Calculated properties

monoclinic Ca₂FeSbO₆ [P2₁/m]
functional: r2SCAN+U
conduction-band density-of-states effective mass: 28 m_0
effective density of states for electrons at T = 300 K: 3.7e+21 cm⁻³
energy separation to the next conduction band of the same spin: 0.00 eV
hole effective mass: 2.3 m_0
hole DOS effective mass: 9.1 m_0
Nv at 300 K: 6.9e+20 cm⁻³

K2AgCdBr5 [Cmc21]
functional: r2SCAN+rVV10
conduction-band density-of-states effective mass: 0.37 m_0
effective density of states for electrons at T = 300 K: 5.6e+18 cm⁻³
CB1–CB2 separation: 0.94 eV
hole effective mass: 3.8 m_0
hole DOS effective mass: 4.8 m_0
Nv at 300 K: 2.7e+20 cm⁻³

KMo2SbO8 [P-1]
functional: r²SCAN
conduction-band density-of-states effective mass: 9.9 m_0
effective density of states for electrons at T = 300 K: 7.8e+20 cm⁻³
CB1–CB2 separation: 0.11 eV
hole effective mass: 1.3 m_0
hole DOS effective mass: 3.2 m_0
Nv at 300 K: 1.4e+20 cm⁻³

rhombohedral CaCrTi(PO₄)₃ [R3c]
functional: r2SCAN+U
conduction-band density-of-states effective mass: 13 m_0
effective density of states for electrons at T = 300 K: 1.1e+21 cm⁻³
energy separation to the next conduction band of the same spin: 0.00 eV
hole DOS effective mass: 26 m_0
Nv at 300 K: 3.3e+21 cm⁻³
energy separation to the next valence band of the same spin: 0.00 eV